Calculated properties

* NaTlAl₂C₄N₈ [P2₁2₁2, orthorhombic], temperature: 300: Boltzmann equation in r²SCAN mean relative phonon linewidth at 300 K (r2SCAN) 3.2 %, proportion of the phonon thermal conductivity due to interband tunnelling at 300 K in r2SCAN 56 %
* VSe [P6₃/mmc, hexagonal]: Boltzmann equation in r²SCAN mean relative phonon linewidth at 300 K (r2SCAN) 0.6 %